DFT results

Formula & Space group & System & Method & Remark & Result & expt. \\
\hline
non-crystalline Ga$_{29}$Ge$_{12}$Te$_{59}$ & - & - & r²SCAN+rVV10 & a learned potential made the glass & volumetric mass density 5.345 g/cm3; Young's modulus E 28.301 GPa; average atomic coordination 3.103; average bond length 2.674 Å; formation energy E$_{f}$ -0.196 eV atom⁻¹ & - \\
CaPb4Se4S & I4/m & - & DFT-r2SCAN & - & average volume per atom 28.4 Å³ per atom & - \\
C$_{26}$H$_{32}$N$_{6}$NiO$_{8}$ & P$\bar{1}$ & - & r²SCAN+rVV10 & - & mean atoms-in-molecules (AIM) charge on N -0.51 e; mean atoms-in-molecules (AIM) charge on H 0.22 e; mean atoms-in-molecules (AIM) charge on Ni 1.31 e; mean atoms-in-molecules (AIM) charge on C 0.03 e; mean atoms-in-molecules (AIM) charge on O -0.74 e & - \\
CoCl2·4H2O & P21/c & - & r²SCAN+U+rVV10 & - & net spin moment 0.00 μB per atom & - \\
BiAg$_{2}$O$_{3}$ (112) & Pnn2 & - & DFT-r2SCAN & may be polar & E$_{surf}$ 0.66 J/m^2 & - \\
Li2ZnSnSe4 & Pc & N on Se's site, site 2a at 0.12 0.18 0.5 & r²SCAN with HSE06 band edges & further charges may be stable & FWHM at 300 K of the luminescence from electron capture by a centre of charge 0 0.39 eV & - \\
Be$_{3}$Al$_{2}$Si$_{6}$O$_{18}$ beryl & - & - & B3LYP & of the electrons alone, at long wavelengths & index of refraction 1.54; linear birefringence 0.00374 & refractive index = 1.598 (beryl, at 589 nm), size of the birefringence = 0.006 (beryl, single crystal, at 589 nm) \\
AlRu$_{2}$Mo & P4/mmm & - & DFT-r2SCAN & - & average volume per atom 13.9 Å³ per atom & - \\
Zn$_{2}$Pd$_{5}$MgCa$_{2}$ & P4/mbm & - & DFT-r2SCAN & - & EFG V$_{zz}$ (Ca) -1.23 ×10²¹ V/m²; electric field gradient asymmetry η at the calcium nucleus 0.80; modulus of the calcium nuclear quadrupole coupling e²Qq/h 1.21 MHz; highest nuclear quadrupole resonance frequency of calcium 0.242 MHz; EFG V$_{zz}$ (Mg) -0.72 ×10²¹ V/m²; electric field gradient asymmetry η at the magnesium nucleus 0.00 & - \\
ReCsH$_{2}$Cl$_{8}$ & P$\bar{1}$ & - & r²SCAN+rVV10 & - & mean Re spin moment together with the spin it induces in its surroundings 2 μ_B & - \\
Ti3TeO8 & P1 & holes & r²SCAN with spin–orbit coupling & The holes are so heavy that they may hop rather than move in bands, which the calculation assumes & peak thermoelectric power factor per relaxation time at 300 K 8.4 ×10¹⁰ W/(m K² s); peak thermoelectric power factor per relaxation time at 600 K 8.6 ×10¹⁰ W/(m K² s); peak thermoelectric power factor per relaxation time at 900 K 7.1 ×10¹⁰ W/(m K² s) & - \\
AlCuOTe & P4/nmm & - & DFT-r2SCAN & - & ⟨V$_{Bader}$⟩(Cu) 12.6 Å3; ⟨V$_{Bader}$⟩(Al) 8.2 Å3; ⟨V$_{Bader}$⟩(O) 13.6 Å3; ⟨V$_{Bader}$⟩(Te) 29.0 Å3 & - \\
Al2NP & Pmc21 & - & PET-OMat-S (machine-learned potential) & - & average volume per atom 15.0 Å³ per atom & - \\
SnLa$_{6}$O$_{12}$ & P$\bar{1}$ & - & DFT-r2SCAN & - & La 5d orbital occupancy per atom 1.1; occupied La 5d band center relative to the Fermi level -1.80 eV; La 4f orbital occupancy per atom 0.2; occupied La 4f band center relative to the Fermi level -0.94 eV; Sn 5s orbital occupancy per atom 0.7; occupied Sn 5s band center relative to the Fermi level -5.44 eV & - \\
In$_{3}$AsSSe$_{2}$ & Pmn2$_{1}$ & - & DFT-HSE06 & - & cell parameter a 4.149 Å; lattice parameter b 16.73 Å; c-axis length 5.976 Å; ρ$_{calc}$ 4.879 g/cm3; average nearest-neighbour interatomic distance 2.542 Å; minimum atomic pair distance r$_{min}$ 2.502 Å & - \\
SrMgAsBr & P4/nmm & - & DFT (LDA) & - & direction-averaged hole mass m$_{h}$ (harmonic mean) 1.025 m0 & - \\
In$_{2}$SiO & R$\bar{3}$m & - & DFT (LDA) & doubtful & average DOS within approximately ±0.2 eV of the Fermi level 0.287 states/eV per atom & - \\
AgPt$_{2}$Y & I4/mmm & - & BEEF-vdW & - & lowest zone-center optical phonon frequency (negative if imaginary) 96.59 cm-1 & - \\
In$_{5}$Mg$_{2}$Sb$_{7}$ & Imm2 & - & r²SCAN+rVV10 & - & net spin moment 0.00 μB per atom & - \\
Y4ScSe4 & I4/m & - & DFT-r2SCAN & - & ρ$_{calc}$ 5.34 g/cm3 & - \\
ThK$_{3}$Cl$_{7}$ & Cm & - & r²SCAN+rVV10 & - & average volume per atom 32.1 Å³ per atom & - \\
NiPdAu2O4 & C2/m & - & r²SCAN+U & - & abs(m$_{spin}$) on Ni (SOC) 1.67 μ_B & - \\
Li2CeSc2Se6 & C2/m & - & DFT-r2SCAN & - & calculated E$_{g}$^dir 1.00 eV & - \\
non-crystalline Ge$_{11}$Sb$_{30}$Se$_{59}$ & - & - & DFT-r2SCAN & a learned potential made the glass & static dielectric constant 18.356 & - \\
C4H5LiO6 & P21 & holes & r²SCAN with spin–orbit coupling & The holes are so heavy that they may hop rather than move in bands, which the calculation assumes & thermopower at 300 K for a doping level of 1e+18 cm⁻³ 802 μV/K; thermopower at 300 K for a doping level of 1e+19 cm⁻³ 603 μV/K; thermopower at 300 K for a doping level of 1e+20 cm⁻³ 405 μV/K; thermopower at 300 K for a doping level of 1e+21 cm⁻³ 207 μV/K & - \\
B$_{5}$As$_{3}$S$_{3}$ & Pna2$_{1}$ & - & r²SCAN+rVV10 & - & E$_{f}$ -0.25 eV atom⁻¹ & - \\
K$_{2}$CdZr(C$_{2}$O$_{4}$)$_{4}$·8H$_{2}$O & I$\bar{4}$ & - & r²SCAN+rVV10 & - & m*$_{DOS}$ (electrons) 12 m0; CB effective density of states at 300 K 1e+21 cm^-3; energy difference between the first and second conduction bands 0.37 eV; m$_{h}$ 4.8 m0; m*$_{DOS}$,h 6.5 m0; effective density of states for holes at T = 300 K 4.2e+20 cm^-3 & - \\
half-Heusler ZrCoSb & F-43m & - & evGW0@r²SCAN & - & calculated electronic band gap 1.34 eV & - \\
TiScLi$_{2}$O$_{4}$ & Imm2 & - & r²SCAN+U & - & E$_{f}$ -3.08 eV atom⁻¹ & - \\
Fe$_{2}$Ta$_{2}$Y & I4/mmm & - & DFT-r2SCAN & - & shortest Fe–Fe distance 2.25 Å; minimum tantalum–iron bond distance d$_{min}$ 2.52 Å; minimum yttrium–iron bond distance d$_{min}$ 3.19 Å & - \\
Au$_{2}$Ni$_{3}$La & P6/mmm & - & DFT-r2SCAN & - & resistivity–mean free path product along the worst axis 19.2 ×10⁻¹⁶ Ω m²; degree of spin polarization of the current 3 % & - \\
AuRbH$_{3}$ & I4/mmm & - & DFT-r2SCAN & - & m*$_{DOS}$ (electrons) 3.1 m0; CB effective density of states at 300 K 1.4e+20 cm^-3; energy difference between the first and second conduction bands 0.80 eV; m$_{h}$ 0.45 m0; m*$_{DOS}$,h 1.7 m0; effective density of states for holes at T = 300 K 5.6e+19 cm^-3 & - \\